{"compound": "BaSn2", "space_group": "P-3m1", "system": "temperature: 300", "method": "r2SCAN+rVV10", "four-phonon scattering rate of heat-carrying phonons normalized to their total rate at 300 K (Boltzmann equation, r2SCAN functional) [%]": 10.5, "thermal-conductivity-weighted median phonon mean free path at 300 K from r2SCAN BTE calculations [nm]": 24.9}